First-principles data

[r²SCAN] tetragonal Ni8Au in I4/mmm: magnetization = 0.66 T, spin polarisation P(E_F) = -78 %
[r2SCAN+rVV10] h-boron nitride in P63/mmc: B–N nearest-neighbor distance = 1.44 Å
[HSEsol+SOC] trigonal Rb2LiIrH6 in P-3m1, (11-20) facet, film thickness 8.9 Å: theoretical lowest direct bandgap = 2.897 eV
[r2SCAN+rVV10] tetragonal Y4SbSe3 in I4/mmm: visible light transmittance of a 10 nm film = 79 %, hyperbolic bandwidth = 0.00 eV, interband ε_2 averaged over 800–2500 nm = 2.9
[r2SCAN+rVV10] titanium nitride (001)/TaN-terminated ditantalum nitride (10−11) interface: work of separation = 1.79 J m⁻², interfacial work of adhesion (bounded above by 2γ of the metal) = 1.79 J m⁻², contact angle = 90 deg, equilibrium interfacial distance d_0 = 2.10 Å
[r²SCAN] orthorhombic BiGaO3 in Pmc21: Fröhlich α (electrons) = 1.88, e⁻ polaron binding energy = 99 meV, conduction-band polaron mass = 0.63 m_0, hole Fröhlich parameter α_h = 3.02, h⁺ polaron binding energy = 162 meV, m* (hole polaron) = 2.2 m_0
[r2SCAN+rVV10] triclinic C10H10BrNS in P-1: elastic stiffness C45 = 1.0 GPa, elastic stiffness C46 = 0.6 GPa, elastic stiffness C56 = -0.3 GPa
[r²SCAN] orthorhombic Ga2TiO2 in C2221: crystallographic density D_x = 5.05 g/cm^3, ΔE vs. competing phases = 180 meV per atom, atomisation energy per atom = 5.02 eV/atom, density of states at the Fermi level = 0.15 per eV per atom
[r2SCAN+U] monoclinic FeO (ferrous oxide) in C2/c: magnetization = 0.00 T, energy gain of the FM state over the most stable alternative spin configuration = -26 meV per magnetic atom
[r²SCAN] orthorhombic La5CoSi2 in Pbam: number of electrons in occupied 5d states per La atom = 2.2, occupied La 5d band center relative to the Fermi level = -1.64 eV, number of electrons in occupied 4f states per La atom = 0.2, occupied La 4f band center relative to the Fermi level = -1.28 eV, number of electrons in occupied 3d states per Co atom = 7.9, occupied Co 3d band center relative to the Fermi level = -1.80 eV
[r²SCAN] tetragonal Ca2BiF2 in I4/mmm: modulus of rigidity (G) = 26.8 GPa, tensile modulus = 69.2 GPa, ν = 0.29, crystallographic density D_x = 5.36 g/cm^3, bulk modulus = 55.2 GPa, universal elastic anisotropy index = 0.23
[DFT-LDA] orthorhombic WO3 (tungstic oxide) in Pbcn, under uniaxial strain of -1% in the [100] direction: theoretical lowest direct bandgap = 1.368 eV; vs experiment: unstrained WO3 (P21/c): smallest direct gap = 3.5 eV (direct optical gap, photoelectrochemical)
[HSE] SrMn2As2 in I4/mmm: electronic contribution to the dielectric constant = 10.2, index of refraction = 3.19, optical birefringence = 0.013, reflectivity below the band gap = 0.273, α_el = 19.6 Å³ per formula unit
[r²SCAN] alpha-B in R-3m: static dielectric constant ε_0 = 9; vs experiment: B (phase not stated): static permittivity = 12 (approximate)
[r²SCAN] tetragonal Rb2PdF5 in P4/mmm: density of states within about 0.4 eV of the Fermi energy = 0.071 states/eV per atom
[r²SCAN] orthorhombic Pd5PtAl6 in Immm: mean Bader charge on palladium atoms = -1.73 e, mean Bader charge on platinum atoms = -2.67 e, mean Bader charge on aluminum atoms = 1.89 e
[GGA-PBEsol] AgGaSe2 in Pmn21: density of states within about 0.2 eV of the Fermi energy = 0.065 states/eV per atom, total-energy difference E − E_I-42d = 75.35 meV per atom
[r²SCAN] monoclinic ZnSiP in C2/m, 300 K: lattice thermal conductivity along the a axis = 17 W/(m K), phonon thermal conductivity along b = 21 W/(m K), LTC along the c-axis = 4.1 W/(m K)
[r²SCAN] monoclinic TlCu3S2 in C2/m: magnetic moment = 0.0 Bohr magnetons per atom
[r2SCAN with HSE06 band edges] orthorhombic ordered Mg0.75Zn0.25O in Pmmm, Zn self-interstitial (Zn_i) (remark: further charges may be stable): (1+/2+) defect level above the top of the valence band = 4.01 eV, (1+/2+) defect level below the bottom of the conduction band = 0.87 eV, (0/1+) defect level above the top of the valence band = 4.30 eV, (0/1+) defect level below the bottom of the conduction band = 0.58 eV
[r²SCAN] monoclinic Y3Au2In4 in C2/m (remark: metallic, and in good metals electrons carry most of the heat): ratio of bulk modulus to shear modulus = 2.05, longitudinal speed of sound = 3.80 km s⁻¹, transverse elastic wave velocity v_t = 2.07 km s⁻¹, average acoustic velocity = 2.31 km s⁻¹, Debye characteristic temperature = 238 K, minimum lattice thermal conductivity = 0.53 W/(m K)
[HSE] YRu4P2 in P42/mnm, (001) surface, 9.4 Å film: density of states within about 0.2 eV of the Fermi energy = 0.690 states/eV per atom
[r²SCAN] monoclinic Th3Sb2N2 in C2/m: number of electrons in occupied 5p states per Sb atom = 3.7, occupied Sb 5p band center relative to the valence band maximum = -1.97 eV, number of electrons in occupied 2p states per N atom = 3.8, occupied N 2p band center relative to the valence band maximum = -3.36 eV
[r²SCAN] rhombohedral Mn4GaGe3 in R3: elastic stiffness C15 = -0.9 GPa
[HSE] tetragonal Al2GeS in I-42d: theoretical min. direct gap = 2.14 eV, theoretical energy gap including spin-orbit interaction = 1.76 eV
[HSE] tetragonal ZnSc2Zr in P4/mmm: density of states within about 0.2 eV of the Fermi energy = 0.643 states/eV per atom, average electron speed at the Fermi level = 3.764 10⁵ m/s
[r2SCAN + spin-orbit coupling] tetragonal K2NaO(NO2) in I4cm: valence-band spin splitting = 0.00 meV, conduction band spin-splitting energy = 0.00 meV
[r²SCAN] rhombohedral ordered In0.6Ga0.4As in R3m (remark: doubtful: so small a gap may close between the k-points): theoretical electronic band gap = 0.1 eV
[r²SCAN] Ti10MnSb5 in I422: average Bader volume per Ti atom = 12.9 Å3, average Bader volume per Mn atom = 18.9 Å3, average Bader volume per Sb atom = 28.4 Å3
[SevenNet-l3i5 (machine-learned potential)] monoclinic Be3Zn3S2Se4 in Cm (remark: without LO-TO splitting): highest Γ-point phonon frequency = 565 cm⁻¹
[r²SCAN] hexagonal NiNb3S6 in P6322: imaginary part of the interband dielectric function at 3 eV = 12, imaginary part of the interband dielectric function at 5 eV = 11
[r2SCAN+rVV10 shifted to the HSE06 gap] monoclinic Cs2Li2PaSe4 in C2/m: refractive index in the long-wavelength limit = 2.11, electronic contribution to the dielectric constant = 4.45, n(589 nm) = 2.19, long-wavelength birefringence = 0.075, Δn at 589 nm = 0.096, threshold energy for direct absorption of 1 per micrometer = 3.12 eV